{"compound": "Hf3Ti2Ga3", "space_group": "P63/mcm", "method": "r²SCAN", "states at the Fermi level [per eV per atom]": 0.55}
{"compound": "Sn3S5Se", "space_group": "P31m", "system": "+1.5% biaxial strain in the (0001) plane, other dimensions held", "method": "rVV10", "lowest optical phonon at the zone centre (negative if imaginary) [cm⁻¹]": 61.86}
{"compound": "orthorhombic Ni3Pt", "space_group": "Imm2", "method": "r²SCAN", "magnetisation [T]": 0.65, "spin polarisation at Fermi level [%]": -69, "observed": "Ni0.75Pt0.25 (alloy): saturation moment per atom 0.44 μB"}
{"compound": "tetragonal Ba2Pd4In3Sn", "space_group": "P-4m2", "method": "r²SCAN", "unscreened plasma energy of free electrons [eV]": 4.10, "least unscreened plasma energy over polarisations [eV]": 2.77, "lowest plasmon [eV]": 10.30, "plasmonic quality −ε1/ε2 at 633 nm": 1.2, "sunlight absorbed by an opaque piece [%]": 33, "daylight through a 10 nm film [%]": 45}
{"compound": "monoclinic C12H11ClFeO", "space_group": "P21", "method": "r²SCAN+rVV10", "mean Bader charge (Fe) [e]": 0.84, "mean Bader charge (H) [e]": 0.10, "mean Bader charge (C) [e]": -0.04, "mean Bader charge (O) [e]": -1.20, "mean Bader charge (Cl) [e]": -0.29}
{"compound": "orthorhombic Nb2CoB2", "space_group": "Cmmm", "method": "r²SCAN", "volume [Å³ per atom]": 11}
{"compound": "Ca2Cu7", "space_group": "R-3m", "method": "r²SCAN", "width of the hyperbolic range of photon energy [eV]": 0.00, "chroma C*": 7, "lightness L*": 83.1, "redness a*": 2, "yellowness b*": 6, "least plasma energy over polarisations [eV]": 4.20}
{"compound": "monoclinic ordered Cs0.5KRb0.5AuP", "space_group": "Pm", "system": "(001) plane strained biaxially by +2%", "method": "HSE", "lowest optical phonon at the zone centre (negative if imaginary) [cm⁻¹]": 24.26}